When MgZn₂As₂ (P3̄m1) is calculated with r2SCAN meta-GGA, the constant-volume heat capacity (Cv, 50 K) is 42.5 J/(mol K), the constant-volume heat capacity (Cv, 100 K) is 86.5 J/(mol K), the constant-volume heat capacity (Cv, 200 K) is 112.5 J/(mol K), the constant-volume heat capacity (Cv, 298 K) is 119.0 J/(mol K), the constant-volume heat capacity (Cv, 600 K) is 123.5 J/(mol K) and the constant-volume heat capacity (Cv, 1000 K) is 124.0 J/(mol K).
When La₅B₄N₉ (Pbcm) is calculated with r2SCAN meta-GGA, the constant-volume heat capacity (Cv, 50 K) is 61 J/(mol K), the constant-volume heat capacity (Cv, 100 K) is 146 J/(mol K), the constant-volume heat capacity (Cv, 200 K) is 239 J/(mol K), the constant-volume heat capacity (Cv, 298 K) is 299 J/(mol K), the constant-volume heat capacity (Cv, 600 K) is 387 J/(mol K) and the constant-volume heat capacity (Cv, 1000 K) is 423 J/(mol K).
When Li₂PdO₂ (Immm) is calculated with r2SCAN meta-GGA, the constant-volume heat capacity (Cv, 50 K) is 9.5 J/(mol K), the constant-volume heat capacity (Cv, 100 K) is 30.0 J/(mol K), the constant-volume heat capacity (Cv, 200 K) is 71.0 J/(mol K), the constant-volume heat capacity (Cv, 298 K) is 93.5 J/(mol K), the constant-volume heat capacity (Cv, 600 K) is 115.5 J/(mol K) and the constant-volume heat capacity (Cv, 1000 K) is 121.0 J/(mol K).
We ran r2SCAN meta-GGA on calcium orthostannate (Ca2SnO4) (Pbam) and found that its constant-volume heat capacity (Cv, 50 K) is 14.0 J/(mol K), its constant-volume heat capacity (Cv, 100 K) is 51.1 J/(mol K), its constant-volume heat capacity (Cv, 200 K) is 110.6 J/(mol K), its constant-volume heat capacity (Cv, 298 K) is 138.6 J/(mol K), its constant-volume heat capacity (Cv, 600 K) is 164.5 J/(mol K) and its constant-volume heat capacity (Cv, 1000 K) is 170.8 J/(mol K).
When CuZnPtO₄ (Imma) is calculated with r2SCAN meta-GGA, the constant-volume heat capacity (Cv, 50 K) is 19.6 J/(mol K), the constant-volume heat capacity (Cv, 100 K) is 53.2 J/(mol K), the constant-volume heat capacity (Cv, 200 K) is 103.6 J/(mol K), the constant-volume heat capacity (Cv, 298 K) is 132.3 J/(mol K), the constant-volume heat capacity (Cv, 600 K) is 161.7 J/(mol K) and the constant-volume heat capacity (Cv, 1000 K) is 169.4 J/(mol K).
We ran r2SCAN meta-GGA on Ta₄FeP (P4/mcc) and found that its constant-volume heat capacity (Cv, 50 K) is 43.2 J/(mol K), its constant-volume heat capacity (Cv, 100 K) is 93.6 J/(mol K), its constant-volume heat capacity (Cv, 200 K) is 129.6 J/(mol K), its constant-volume heat capacity (Cv, 298 K) is 139.8 J/(mol K), its constant-volume heat capacity (Cv, 600 K) is 147.0 J/(mol K) and its constant-volume heat capacity (Cv, 1000 K) is 148.8 J/(mol K).
We ran r2SCAN meta-GGA on 6H-perovskite Ba₃ZrIr₂O₉ and found that its constant-volume heat capacity (Cv, 50 K) is 66 J/(mol K), its constant-volume heat capacity (Cv, 100 K) is 150 J/(mol K), its constant-volume heat capacity (Cv, 200 K) is 252 J/(mol K), its constant-volume heat capacity (Cv, 298 K) is 303 J/(mol K), its constant-volume heat capacity (Cv, 600 K) is 352 J/(mol K) and its constant-volume heat capacity (Cv, 1000 K) is 366 J/(mol K).
When B20 CoGe (P213) is calculated with r2SCAN meta-GGA, the constant-volume heat capacity (Cv, 50 K) is 9.2 J/(mol K), the constant-volume heat capacity (Cv, 100 K) is 27.4 J/(mol K), the constant-volume heat capacity (Cv, 200 K) is 42.0 J/(mol K), the constant-volume heat capacity (Cv, 298 K) is 46.2 J/(mol K), the constant-volume heat capacity (Cv, 600 K) is 49.0 J/(mol K) and the constant-volume heat capacity (Cv, 1000 K) is 49.6 J/(mol K).